DFT results

Calculations on ZrNCl (R-3m) with r2SCAN+D3 yield a unit-cell volume (hexagonal axes) of 310.9 Å³ and a number of atoms in the cell of 18.
With SevenNet-0 (machine-learned potential), we obtain for dialuminum tritelluride (Cm, No. 8) a cell volume V of 325.8 Å³, a number of formula units Z of 2 and a volume per atom of 32.58 Å³.
Calculations on SnNb3S6 (P6322) with r²SCAN yield a conventional cell volume (20 atoms) of 426.2 Å³ and a volume per atom of 21.31 Å³.
Calculations on SnHfMoS₆ (P3m1, No. 156) with r2SCAN+rVV10 yield a conventional cell volume (9 atoms) of 188.9 Å³.
With r²SCAN, we obtain for Cs3FeO4 (I4/mmm) a unit cell volume (Z = 2) of 365.7 Å³.
Calculations on NiPd₄In (Cmmm, No. 65) with r2SCAN+rVV10 yield a volume of the conventional unit cell of 177.1 Å³ and a number of atoms in the cell of 12.
Calculations on Li₂AgZrF₈ (I-4, No. 82) with r²SCAN yield a cell volume of 274.1 Å³ and a number of atoms in the cell of 24.
Calculations on MgTlO₆I (P312, No. 149) with vdW-DF-cx yield a cell volume (Z = 1) of 114.6 Å³ and a volume per atom of 12.74 Å³.
Calculations on HfIrNi (P21/m) with HSE06 yield a volume of the unit cell of 93.51 Å³, a number of formula units Z of 2 and a volume per atom of 15.59 Å³.
Calculations on Co2Ni2Cu (I4/mmm) with r²SCAN yield a cell volume of 107.7 Å³ and a number of atoms in the cell of 10.
With r2SCAN+rVV10, we obtain for Bi₂MgTe₄ (C2/m, No. 12) a conventional cell volume of 469.4 Å³ and a number of formula units Z of 2.
With PET-OMat-S (machine-learned potential), we obtain for CaFe₃O₄ (Pm-3m, No. 221) a volume of the unit cell (8 atoms) of 92.37 Å³.
With MACE-MPA-0 (machine-learned potential), we obtain for Mg₂Y₂Cu₂AsP₃ (Cm, No. 8) a conventional cell volume of 389.9 Å³ and a number of atoms in the cell of 20.
Calculations on Hf₂ZrTi₃H₆ (Pm, No. 6) with SevenNet-0 (machine-learned potential) yield a cell volume (12 atoms) of 136.8 Å³.
With r²SCAN, we obtain for TaRu₃B (Pm-3m, No. 221) a volume of the conventional unit cell of 66.05 Å³ and a number of formula units Z of 1.
Calculations on RbMgPO4 (R-3) with r2SCAN+rVV10 yield a cell volume (hexagonal axes) of 598.5 Å³ and a number of atoms in the cell of 42.